First-principles data

| crystal | symmetry | functional | shortest Mn–neighbor distance in the first coordination shell [angstrom] | longest Mn bond length in the first coordination shell [angstrom] |
|---|---|---|---|---|
| FeMn5 | Cm, no. 8 | r2SCAN | 2.389 | 2.479 |